Calculated properties

When GaIr<sub>2</sub> [#51] is calculated with r2SCAN, the volume of the conventional unit cell is 338.2 Å³ and the number of formula units Z is 8.
We ran WC on Cs<sub>2</sub>PtS<sub>2</sub> [#71] and found that its volume of the conventional unit cell is 279.5 Å³ and its number of formula units Z is 2.
We ran r2SCAN on CaTiTeO6 [Pc] and found that its volume of the conventional unit cell is 217.1 Å³ and its number of formula units Z is 2.
When Mg2CdZn3O6 [Pmmm] is calculated with PBEsol, the volume of the conventional unit cell (12 atoms) is 123.2 Å³.
When BeFe<sub>4</sub>SiV<sub>2</sub> [#123] is calculated with PBE, the volume of the conventional unit cell is 85.20 Å³ and the number of formula units Z is 1.
We ran r²SCAN+rVV10 on NaGaHfBr6 [P-31c] and found that its volume of the conventional unit cell (18 atoms) is 563.4 Å³ and its volume per atom is 31.30 Å³.
When GeSi<sub>3</sub> [#6] is calculated with PBEsol, the volume of the conventional unit cell is 247.7 Å³ and the number of formula units Z is 3.
When SiSn [P-3m1] is calculated with SG4, the volume of the conventional unit cell (8 atoms) is 213.4 Å³.
We ran MS0 on Al5PAsSb3 [Imm2] and found that its volume of the conventional unit cell is 527.0 Å³, its number of atoms in the cell is 20 and its volume per atom is 26.35 Å³.
We ran r2SCAN on AuScSi [#187] and found that its volume of the conventional unit cell is 106.0 Å³ and its number of formula units Z is 2.
We ran r²SCANh on ordered Mg<sub>0.5</sub>Zn<sub>0.5</sub>S [#115] and found that its volume of the conventional unit cell is 84.40 Å³ and its number of atoms in the cell is 4.
We ran MACE-MPA-0+D3(BJ) (machine-learned potential) on MgO<sub>3</sub>Si [#72] and found that its volume of the conventional unit cell (40 atoms) is 568.0 Å³.
When Hg4OF2 [Fdd2] is calculated with r²SCAN+rVV10, the volume of the conventional unit cell is 1086 Å³ and the number of atoms in the cell is 56.
When O<sub>5</sub>Se<sub>4</sub>W<sub>3</sub> [#38] is calculated with optB88-vdW, the volume of the conventional unit cell (Z = 2) is 543.0 Å³ and the volume per atom is 22.63 Å³.
We ran r2SCAN on B2 RuTi and found that its volume of the conventional unit cell is 28.84 Å³ and its number of formula units Z is 1.
We ran HSE06 on AgC<sub>2</sub>Na [#123] and found that its volume of the conventional unit cell is 76.38 Å³ and its number of formula units Z is 1.